DFT results

## TlCaBrCl2 (space group Cmcm)
r2SCAN+rVV10 results
average QTAIM atomic volume of Tl: 30.3 Å^3
average QTAIM atomic volume of Ca: 13.2 Å^3
average QTAIM atomic volume of Br: 36.9 Å^3
average QTAIM atomic volume of Cl: 31.8 Å^3

## Sc4Ni2AlGe4 (space group C2/m)
DFT-r2SCAN results
average QTAIM atomic volume of Sc: 11.4 Å^3
average QTAIM atomic volume of Ni: 14.5 Å^3
average QTAIM atomic volume of Al: 16.8 Å^3
average QTAIM atomic volume of Ge: 23.1 Å^3

## BaB4O6F2 (space group Cc)
DFT-r2SCAN results
average QTAIM atomic volume of Ba: 25.5 Å^3
average QTAIM atomic volume of B: 1.4 Å^3
average QTAIM atomic volume of O: 15.9 Å^3
average QTAIM atomic volume of F: 16.4 Å^3

## Ta2VMn (space group P4/mmm)
DFT-r2SCAN results
average QTAIM atomic volume of Ta: 16.6 Å^3
average QTAIM atomic volume of V: 11.8 Å^3
average QTAIM atomic volume of Mn: 14.7 Å^3

## Cs6VP4 (space group P63mc)
r2SCAN+rVV10 results
average QTAIM atomic volume of Cs: 39.6 Å^3
average QTAIM atomic volume of V: 11.3 Å^3
average QTAIM atomic volume of P: 39.7 Å^3

## CaLaCu2Si2 (space group P-3m1)
DFT-r2SCAN results
average QTAIM atomic volume of Ca: 14.0 Å^3
average QTAIM atomic volume of La: 22.2 Å^3
average QTAIM atomic volume of Cu: 18.9 Å^3
average QTAIM atomic volume of Si: 25.2 Å^3

## PbS3O10 (space group Pbcn)
DFT-r2SCAN results
average QTAIM atomic volume of Pb: 21.3 Å^3
average QTAIM atomic volume of S: 4.0 Å^3
average QTAIM atomic volume of O: 15.8 Å^3

## WRuB4 (space group P-6m2)
DFT-r2SCAN results
average QTAIM atomic volume of W: 12.6 Å^3
average QTAIM atomic volume of Ru: 13.2 Å^3
average QTAIM atomic volume of B: 7.3 Å^3

## Cs2Mg3I8 (space group C2/m)
r2SCAN+rVV10 results
average QTAIM atomic volume of Cs: 40.1 Å^3
average QTAIM atomic volume of Mg: 6.6 Å^3
average QTAIM atomic volume of I: 52.0 Å^3

## SrIrB (space group Cmce)
DFT-r2SCAN results
average QTAIM atomic volume of Sr: 19.2 Å^3
average QTAIM atomic volume of Ir: 28.1 Å^3
average QTAIM atomic volume of B: 11.9 Å^3

## Pd4AuTe (space group Cmmm)
DFT-r2SCAN results
average QTAIM atomic volume of Pd: 15.8 Å^3
average QTAIM atomic volume of Au: 17.8 Å^3
average QTAIM atomic volume of Te: 18.9 Å^3

## Zr3GeTe3 (space group I4132)
r2SCAN+rVV10 results
average QTAIM atomic volume of Zr: 15.3 Å^3
average QTAIM atomic volume of Ge: 26.9 Å^3
average QTAIM atomic volume of Te: 35.6 Å^3